Simulation summary

r2SCAN run on MgZrWO6 in No. 102 finished: rms atomic displacement of magnesium per Cartesian direction at 298 K = 0.076 angstrom, rms atomic displacement of zirconium per Cartesian direction at 298 K = 0.083 angstrom, rms atomic displacement of tungsten per Cartesian direction at 298 K = 0.066 angstrom, rms atomic displacement of oxygen per Cartesian direction at 298 K = 0.077 angstrom
r2SCAN+rVV10 run on inverse perovskite Ba3SiO finished: rms atomic displacement of barium per Cartesian direction at 298 K = 0.126 angstrom, rms atomic displacement of silicon per Cartesian direction at 298 K = 0.127 angstrom, rms atomic displacement of oxygen per Cartesian direction at 298 K = 0.113 angstrom
r2SCAN+rVV10 run on MnPS3 in C2/m finished: rms atomic displacement of manganese per Cartesian direction at 298 K = 0.124 angstrom, rms atomic displacement of phosphorus per Cartesian direction at 298 K = 0.095 angstrom, rms atomic displacement of sulfur per Cartesian direction at 298 K = 0.109 angstrom
r2SCAN+rVV10 run on CrTeSe4 in P2/m finished: rms atomic displacement of chromium per Cartesian direction at 298 K = 0.091 angstrom, rms atomic displacement of tellurium per Cartesian direction at 298 K = 0.101 angstrom, rms atomic displacement of selenium per Cartesian direction at 298 K = 0.100 angstrom
r2SCAN+rVV10 run on ErSeI in No. 59 finished: rms atomic displacement of erbium per Cartesian direction at 298 K = 0.108 angstrom, rms atomic displacement of selenium per Cartesian direction at 298 K = 0.108 angstrom, rms atomic displacement of iodine per Cartesian direction at 298 K = 0.148 angstrom
r2SCAN run on Mo2CoB2 in No. 71 finished: rms atomic displacement of molybdenum per Cartesian direction at 298 K = 0.046 angstrom, rms atomic displacement of cobalt per Cartesian direction at 298 K = 0.053 angstrom, rms atomic displacement of boron per Cartesian direction at 298 K = 0.065 angstrom
r2SCAN run on Sr3GeO5 in No. 130 finished: rms atomic displacement of strontium per Cartesian direction at 298 K = 0.092 angstrom, rms atomic displacement of germanium per Cartesian direction at 298 K = 0.072 angstrom, rms atomic displacement of oxygen per Cartesian direction at 298 K = 0.106 angstrom
r2SCAN+U+rVV10 run on CrF4 in C2/c finished: rms atomic displacement of chromium per Cartesian direction at 298 K = 0.090 angstrom, rms atomic displacement of fluorine per Cartesian direction at 298 K = 0.120 angstrom